DFT results

V5AuC2 (Immm) by DFT-r2SCAN => DOS within ~0.2 eV of EF 0.603 states/eV per atom
Li2Tl2NiF6 (R-3m) by r2SCAN+U => electron eff. mass (ab plane) 0.75 m₀, me*[001] 0.60 m₀
Li2CaCrC2H2 (P63/mmc) by DFT-r2SCAN => volume per atom 11 Å³/atom
KCuZnS2 (Cmme) by DFT-r2SCAN => E_hull 29 meV/atom, cohesive energy 3.32 eV/atom, theoretical density 3.49 g/cc [measured: KCuZnS2 (tetragonal, I4/mmm): density = 3.78 g/cm³ (calculated from X-ray cell)]
CsKCd2P2 (P-3m1) by r2SCAN+rVV10 => volume per atom 30 Å³/atom
GeS2 (I-42d), substitutional P impurity at the S site (P_S) by r2SCAN with HSE06 band edges => number of unpaired electrons (q = +3) 0.00, number of unpaired electrons (q = +1) 0.00, number of unpaired electrons (q = 0) 1, number of unpaired electrons (q = -1) 0.00
Ti3SnO8 (P2) by r2SCAN+rVV10 => volume per atom 11 Å³/atom
CaMgPdAg (F-43m) by DFT-r2SCAN => C_abs/V of a small sphere in water (400–700 nm) 44 μm²/μm³, C_abs/V of a small sphere in water (700–1350 nm) 1.3 μm²/μm³
monticellite (CaMgSiO4) (Pnma), (110) surface, ending in SiO over 2 O and O, from the bulk band edges by DFT-r2SCAN => surface ionization potential 6.9 eV
AlB4N4P (R3m), sheared by +1.2% between the [11-20] and [1-100] axes by DFT-r2SCAN => lowest q = 0 optical phonon frequency ν_opt (minus sign if imaginary) 170.3 cm^-1
Ti5Co (P4/mmm) by AM05 => DOS within ~0.2 eV of EF 1.248 states/eV per atom, largest on-site spin moment 0.000 μ_B
Sr2MgSb2 (Cmc21), substitutional Ni impurity at the Mg site (Ni_Mg), in the growth environment that most promotes this defect by r2SCAN+rVV10 with HSE06 band edges => energy of defect formation with the Fermi level at the gap centre 1.13 eV